trigonal SrMg2Sb2 (P-3m1, No. 164), on the lattice of CaMg2Sb2
functional: LDA
calculated smallest valence-to-conduction band gap at the same k-point: 1.437 eV

perovskite KVF3 (Pm-3m), start: r²SCAN
functional: G₀W₀@r2SCAN
E_g (G0W0/r2SCAN): 4.83 eV
smallest same-spin direct gap from G0W0 on top of r²SCAN: 4.99 eV
spin splitting of the conduction band edge (r2SCAN+G0W0): 0.00 eV
valence band edge spin splitting (G0W0 on r2SCAN): 0.00 eV